## monoclinic Na2H2Te [C2/c, #15]
r2SCAN results
unit cell volume (Z = 4): 400.6 Å³

## RhNiAgRu3 [Amm2]
PBEsol results
unit cell volume (Z = 2): 163.2 Å³
volume per atom: 13.60 Å³